Simulation summary

## K4Zr3Sn2S10 [P-1, No. 2]
r2SCAN+rVV10 results
unit cell volume: 483.4 Å³
number of atoms in the cell: 19
volume per atom: 25.44 Å³

## NaAlSiS4 [I222, No. 23]
HSEsol results
unit cell volume (14 atoms): 316.1 Å³
volume per atom: 22.58 Å³

## spinel cadmium aluminum selenide
MACE-MPA-0 (machine-learned potential) results
unit cell volume (Z = 8): 1308 Å³

## TiRhP [F-43m, No. 216]
DFT-PBEsol results
unit cell volume: 184.4 Å³
number of atoms in the cell: 12

## Na8HfO6 [R-3, No. 148]
DFT-PBE results
unit cell volume (hexagonal axes, Z = 3): 596.3 Å³

## chromium sulfide chloride [Pmn2_1, No. 31]
r2SCAN+rVV10 results
cell volume: 113.4 Å³
number of formula units Z: 2

## Zn5S3Se2 [R3m, No. 160]
PET-OMat-S (machine-learned potential) results
volume of the unit cell (hexagonal axes): 646.4 Å³
number of formula units Z: 3

## YAlO3 [R-3c]
DFT (r2SCAN) results
unit cell volume (hexagonal axes, Z = 6): 302.9 Å³

## SrPtAl4Si2 [P4/mmm, No. 123]
DFT-PBE results
unit-cell volume: 151.4 Å³
number of formula units Z: 1

## LaTiNbO6 [Pna2_1, No. 33]
DFT (r2SCAN) results
unit cell volume (36 atoms): 453.6 Å³

## SiO2 [P21]
DFT-PBEsol results
unit cell volume (Z = 4): 183.9 Å³

## ScAl2InO6 [R3, No. 146]
DFT-PBE results
conventional cell volume (hexagonal axes): 309.1 Å³
number of atoms in the cell: 30

## Fr3AlGe2O7 [C2/c, No. 15]
DFT (r2SCAN) results
volume of the conventional unit cell (52 atoms): 1071 Å³

## La2B4O9 [P-1]
DFT (r2SCAN) results
volume of the unit cell: 309.9 Å³
number of formula units Z: 2

## TlSbO3 [P-31c]
r2SCAN+rVV10 results
unit cell volume (Z = 4): 344.6 Å³

## Rb2PtAs2 [Cmcm, No. 63]
r2SCAN+rVV10 results
unit cell volume: 597.8 Å³
number of atoms in the cell: 20